First-principles data

At the r²SCAN level, Mg18In11 in Cm shows an enthalpy of formation of -0.1 eV/atom.

At the r²SCAN level, SmPu2O6 in P-3m1 shows a magnitude of the Pu spin magnetic moment with spin-orbit coupling, excluding 4f moments of 3.06 Bohr magnetons and a total ms (with SOC, excl. 4f) of 6.72 μB per formula unit.